DFT results

* Cr₂N₈NbTaTi₄ [C2/m, No. 12]: HSE (remark: another spin order may be lower) total magnetic moment per formula unit 4.48 μB
* MoFe2Pt [I-4m2]: LDA total magnetic moment per formula unit 2.43 μB
* La2MnPN2 [P4/mmm]: r²SCAN total magnetic moment per formula unit 0.00 μB
* Ga₂Ge₇ [R-3m, No. 166]: GGA-PBEsol total magnetic moment per formula unit 0.00 μB
* LiAgAu2Ti2O6 [Cmcm]: r²SCAN total magnetic moment per formula unit 0.00 μB
* CoMoTiW [Imm2, No. 44]: r2SCAN+rVV10 (remark: another spin order may be lower) total magnetic moment per formula unit 1.56 μB
* Cr₂MnS₄ [P-1, No. 2]: PBEsol+SOC total magnetic moment per formula unit 0.00 μB
* Al₃Fe₄Ga [Cmmm, No. 65]: r²SCAN total magnetic moment per formula unit 0.00 μB
* SrBi3 [Pm-3m]: GGA-PBEsol total magnetic moment per formula unit 0.00 μB
* B₆Lu₂Ni₃ [Cmmm, No. 65]: r²SCAN total magnetic moment per formula unit 0.42 μB
* NaAg4Pb2O6 [P31m]: r²SCAN total magnetic moment per formula unit 0.00 μB
* HgGe [R-3m]: r2SCAN+rVV10 total magnetic moment per formula unit 0.00 μB